Simulation summary

HfSiO$_{4}$ with an Ir$_{3}$Pb overlayer; r2SCAN (remark: a learned potential made the glass; this method failed a lab check: effective work function on HfO₂); effective metal work function: 4.431 eV
CoW on amorphous SiO2; r2SCAN (remark: a learned potential made the glass); effective metal work function: 4.364 eV; metal work function after separation from the dielectric: 4.454 eV
HfSiO$_{4}$ with a Ni$_{3}$Co overlayer; r2SCAN (remark: a learned potential made the glass; this method failed a lab check: effective work function on HfO₂); effective metal work function: 4.508 eV
ZrO$_{2}$ with a MnTa overlayer; r2SCAN (remark: a learned potential made the glass; this method failed a lab check: effective work function on HfO₂); effective metal work function: 3.881 eV